DFT results

intermetallic Ca$_2$Mg$_3$Zn (#166) by PBEsol → ρλ product along [001] 11.25 10⁻¹⁶ Ω m²
PdPtSb$_2$ (palladium platinum antimonide) (#164) by r2SCAN → ρλ product along [001] 12.11 10⁻¹⁶ Ω m²
In$_2$NAs (#160), with the lattice vectors of In$_2$NP by r2SCAN → ρλ product along [001] 118.9 10⁻¹⁶ Ω m², average electron speed at the Fermi level 3.662 10⁵ m/s
RhCu (P4mm), on the lattice of PtCu by r2SCAN → ρλ product along [001] 11.65 10⁻¹⁶ Ω m²